At the r2SCAN+rVV10 level, R-3m Y2C(0001) on F-43m BN(110) shows a shortest nearest-neighbour distance across the interface of 2.25 Å and an interfacial dipole of -0.402 eV. According to r2SCAN with HSE06 band edges, Mg at the In position (MgIn) in tetragonal ordered In$_{0.5}$Al$_{0.5}$P (No. 122) (growth conditions most conducive to defect formation) has a defect formation energy at the valence band maximum (q = +1) of 2.23 eV, a defect formation energy at the valence band maximum (q = 0) of 1.47 eV and a defect formation energy at the valence band maximum (q = -1) of 1.52 eV. According to BLYP, orthorhombic heptachromium tricarbide (Cr$_{7}$C$_{3}$) (No. 62) has a spin contribution to the Cr magnetic moment of 0.00 μ_B. At the MS-B86bl level, MgZn2WN4 (I-42m) shows a m$_{e}$* of 0.60 mₑ.